| Compound | Symmetry | Theory | Result |
|---|---|---|---|
| copper germanium telluride | Cc | r²SCAN+rVV10 | cell volume (Z = 4) 633.1 Å³ |
| AlHCl | I4/mmm | DFT (LDA) | unit cell volume 237.9 Å³; number of formula units Z 4; volume per atom 19.83 Å³ |
| InBPAs | Pmm2 | PET-OMat-S (machine-learned potential) | volume of the conventional unit cell (Z = 1) 77.10 Å³ |
| CsAlH2 | Cmcm | hybrid DFT (HSE06) | unit cell volume 384.0 Å³; number of formula units Z 4; volume per atom 24.00 Å³ |
| TiTaHfAl5 | P4/mmm | r²SCAN-L | conventional cell volume 132.2 Å³; number of formula units Z 1 |
| RaMgF4 | Cmcm | r²SCAN+rVV10 | volume of the conventional unit cell (Z = 4) 349.7 Å³ |
| scheelite-type potassium tetraoxotechnetate(VII) | I4_1/a | r²SCAN+rVV10 | cell volume (24 atoms) 389.3 Å³ |
| ZnGaON | P3m1 | HSEsol | conventional cell volume (4 atoms) 45.28 Å³; volume per atom 11.32 Å³ |